Calculated properties

## rossite CaV2O6·4H2O
DFT-r2SCAN results
valence-band separation Ev1 − Ev2: 0.17 eV

## Hf2Te3 (R-3)
r2SCAN+rVV10 results
plasma energy ħω_p: 2.70 eV
vF,rms: 4.59 ×10⁵ m/s
product of resistivity and mean free path: 32.0 ×10⁻¹⁶ Ω m²
ħω_p,min: 0.78 eV
maximum plasma frequency: 3.26 eV
product of bulk resistivity and mean free path (ρ0λ) along the optimal axis: 22.1 ×10⁻¹⁶ Ω m²

## NiLaO3 (Pnma), (001) surface, top layer 2 O, then O
DFT-r2SCAN results
sphere-integrated magnetic moment of the topmost nickel atoms: 0.86 μ_B

## CuKTe (Cmcm)
AM05 results
electron band mass: 0.45 m_0

## SnMnCu2O4 (C2/m), start: HSE06
spin-polarised G0W0@HSE06 (with r2SCAN+U's spin-orbit coupling added) results
HSE06+G0W0 band gap with spin-orbit coupling: 2.39 eV
conduction band edge spin splitting (HSE06+G0W0 with SOC): 0.00 eV
offset of the lowest unoccupied d level above the conduction band edge from HSE06-based G₀W₀ including spin-orbit coupling: 2.68 eV

## GaBeSiN3 (Cc)
DFT-r2SCAN results
mean atomic volume: 9 Å³ per atom

## Bi2SrO4 (I4_1)
DFT-r2SCAN results
high-frequency dielectric constant ε∞: 4.56
ionic part of the relative permittivity: 14.1
index of refraction (n): 2.14
birefringence: 0.001
R (below Eg): 0.131
electronic contribution to the polarizability: 17.0 Å³ per formula unit

## VRhTe4 (Cm)
r2SCAN+rVV10 results
minimum V–Te interatomic distance: 2.56 Å
minimum Rh–Te interatomic distance: 2.65 Å